DFT results

We ran r²SCAN on PbSnWO6 (P-31c) and found that its calculated band gap is 1.72 eV. We ran r2SCAN+U on NiCu₂F₈ (P2₁/c, monoclinic) and found that its volume is 11.7 Å³/atom. When NbHf₄Sc₃N₈ (R3̄m, rhombohedral) is calculated with r²SCAN, the reflectance at a wavelength of 450 nm is 25 %, the reflectance at a wavelength of 550 nm is 75 %, the reflectance at a wavelength of 633 nm is 85 % and the reflectance at a wavelength of 650 nm is 86 %. When CuAlTi₂ (P4/mmm, tetragonal) (in the unit cell of Ti₂AlAg) is calculated with PBEsol (remark: without LO-TO splitting), the highest-frequency Γ mode without LO–TO splitting is 316 cm^-1. When P63/mmc AuSn(10-11) on F-43m ScAuSn(100) is calculated with r2SCAN+rVV10 with HSE06 band edges (remark: this method failed a lab check: a barrier's change between two metals on one substrate), the Schottky barrier to the conduction band is 0.205 eV and the Schottky barrier to the valence band is -0.0496 eV. When ordered AlP₀.₆As₀.₄ (R3m, rhombohedral) is calculated with PBEsol, the calculated E_g^dir is 2.223 eV. We ran r²SCAN on the Np₂Se₅(101) surface (P4₂/nmc, tetragonal) (top layer a half-occupied layer of Se, then NpSe) and found that its local magnetic moment of the topmost Np atoms is 3.33 μ_B. When Pt₂La₃ (R3̄, rhombohedral) is calculated with r²SCAN, the ρ_ph(300 K) along the most conductive axis is 210.52 uOhm cm. We ran r²SCAN on NiMo (P2₁/m, monoclinic) (remark: metallic, and in good metals electrons carry most of the heat) and found that its electronic contribution to the thermal conductivity (WF law, PBEsol, 300 K) is 39 W/mK, its bulk-to-shear modulus ratio is 2.85, its longitudinal wave speed c_L is 6.16 km s⁻¹, its S-wave velocity V_S is 3.01 km s⁻¹, its average acoustic velocity is 3.38 km s⁻¹, its Debye temperature is 430 K and its κ_ph,min is 1.2 W/mK. We ran r²SCAN on Mg₂LaGe₂ (I4/mmm, tetragonal) and found that its mean Bader atomic volume of lanthanum is 24.9 Å³, its mean Bader atomic volume of magnesium is 7.0 Å³ and its mean Bader atomic volume of germanium is 36.6 Å³. When Ti₃Na₂Cl₈ (C2/m, monoclinic) is calculated with r2SCAN+U, the mean net atomic charge of Na from Bader analysis is 0.89 e, the mean net atomic charge of Ti from Bader analysis is 1.54 e and the mean net atomic charge of Cl from Bader analysis is -0.80 e. We ran r²SCAN on cubic double perovskite WCdSr₂O₆ (Fm3̄m, cubic) and found that its mean Bader atomic volume of strontium is 17.6 Å³, its mean Bader atomic volume of cadmium is 12.6 Å³, its mean Bader atomic volume of tungsten is 8.3 Å³ and its mean Bader atomic volume of oxygen is 13.9 Å³. We ran r2SCAN+U on Hg₃CuO₄ (C2/c, monoclinic) and found that its calculated band gap is 1.40 eV. We ran r²SCAN on Zn₃CuSc₂ (Pmm2, orthorhombic) and found that its bare Drude plasma energy is 4.65 eV, its minimum principal-axis bare plasma energy ħω_p,min is 3.60 eV, its lowest plasmon energy is 13.62 eV, its plasmonic quality factor −ε_1/ε_2 at 633 nm is 0.77, its percentage of solar radiation absorbed by an opaque slab is 37 % and its luminous transmittance of a 10 nm thick film is 42 %. When Sc4Se3S (Cmmm) is calculated with r²SCAN, the superconducting pairing gap is 0.29 meV, the relative spread of the superconducting gap is 76 %, the λ_L is 69 nm, the coherence length ξ is 210 nm, the electronic heat capacity coefficient renormalised by electron-phonon coupling is 15 mJ/(K² mol of formula units) and the D(E_F) including both spins is 0.50 per eV per atom. When FeGdB₄ (Pbam, orthorhombic) is calculated with r²SCAN, the ρ × λ (worst axis) is 59.8 ×10⁻¹⁶ Ω m² and the spin polarization of the current is -48 %. We ran r2SCAN+rVV10 on Bi₂YbCaCs₂ (P4̄m2, tetragonal) and found that its volume is 44.0 Å³/atom. We ran r2SCAN with HSE06 band edges on a H interstitial in In₂CuPS₂ (I4̄m2, tetragonal) (under the most favorable growth conditions for the defect) and found that its formation energy with the Fermi level at midgap is 1.23 eV. When the (010) surface of Mo2N3 (Cm) (8.5 Å film) is calculated with vdW-DF2 (remark: doubtful: it includes the strain energy of another functional's geometry), the specific surface energy is 2.06 J/m^2. When CrSO4·3H2O (Cc) is calculated with r2SCAN+U, the elastic stiffness C44 is 10.4 GPa, the elastic stiffness C55 is 21.3 GPa, the elastic stiffness C66 is 18.2 GPa, the elastic stiffness C15 is -4.0 GPa, the elastic stiffness C25 is -1.3 GPa and the elastic stiffness C35 is -13.0 GPa. We ran r²SCAN on Zn₃CuLa (Cmcm, orthorhombic) and found that its calculated band gap is 0.00 eV. When electron transport in vendidaite (Al₂(SO₄)(OH)₃Cl·6H₂O) is calculated with HSE06+SOC, the largest ratio of power factor to scattering time at 300 K is 2.9 ×10¹⁰ W/(m K² s), the largest ratio of power factor to scattering time at 600 K is 8.2 ×10¹⁰ W/(m K² s) and the largest ratio of power factor to scattering time at 900 K is 15 ×10¹⁰ W/(m K² s). When CdZn2S3 (Cc) is calculated with HSE06, the 300 K lattice thermal conductivity (LTC) along a from the Peierls–Boltzmann equation using HSE06 is 12.61 W/mK, the b-axis lattice thermal conductivity at 300 K (HSE06, phonon BTE) is 11.32 W/mK, the c-axis lattice thermal conductivity at 300 K from the Boltzmann transport equation with HSE06 is 12.24 W/mK, the thermal-conductivity-weighted median phonon mean free path at 300 K from HSE06 BTE calculations is 256.8 nm, the HSE06-BTE average κ_lat at 300 K with no isotope scattering is 12.45 W/mK and the four-phonon scattering rate normalized to the total rate for heat-carrying phonons at 300 K (BTE at the HSE06 level) is 16.0 %. We ran r2SCAN+rVV10 on Li2Ge3I8 (C2/m) and found that its principal EFG component V_zz at the Li site is 0.023 ×10²¹ V/m², its Li-site field-gradient asymmetry parameter is 0.09, its magnitude of the Li quadrupole coupling constant is 0.022 MHz and its highest Li NQR frequency is 0.011 MHz.